- Mg2LaGdSc4Pt4 [C2/m]: DFT (PBEsol) unit cell volume 494.7 Å³, number of formula units Z 2
- CsLuHfO4 [P21/m, No. 11]: r2SCAN meta-GGA unit cell volume 265.2 Å³, number of formula units Z 2
- In2Ge [Fm-3m, No. 225]: DFT (PBEsol) unit cell volume (12 atoms) 307.6 Å³
- CsCl-type uranium monobismuthide: HSE03 unit cell volume (Z = 1) 57.49 Å³
- Ge3AsO4F3 [R3]: rev-vdW-DF2 unit cell volume (hexagonal axes, 33 atoms) 552.7 Å³
- Nb3MoN3 [Immm, No. 71]: r2SCAN meta-GGA unit cell volume (Z = 2) 162.5 Å³
- cubic BaNbO3: SevenNet-0 (machine-learned potential) unit cell volume (5 atoms) 71.73 Å³
- W4Se5Te3 [P3m1]: PET-MAD-S 1.6+D3(BJ) (machine-learned potential) unit cell volume 268.9 Å³, number of formula units Z 1
- Ba2HfS5 [P2, No. 3]: r²SCAN+rVV10 unit cell volume (Z = 3) 646.3 Å³
- Sn3Si7 [Imm2, No. 44]: DFT (PBEsol) unit cell volume (20 atoms) 477.9 Å³, volume per atom 23.89 Å³
- ZrTiZn4 [F-43m, No. 216]: DFT (PBEsol) unit cell volume (24 atoms) 367.0 Å³
- Ba10InAl10Sn [Pmm2, No. 25]: r2SCAN meta-GGA unit cell volume (Z = 1) 723.2 Å³
- Na2PdPtP2S8 [Fmmm, No. 69]: HSE06 hybrid DFT unit cell volume 1373 Å³, number of formula units Z 4
- CaZrAs2 [R-3m]: r2SCAN meta-GGA unit cell volume (hexagonal axes) 277.1 Å³, number of formula units Z 3
- KCdP [P4/nmm, No. 129]: r2SCAN meta-GGA unit cell volume 154.8 Å³, number of formula units Z 2
- clinopyroxene CaFeGe2O6: r²SCAN+U unit cell volume 486.8 Å³, number of formula units Z 4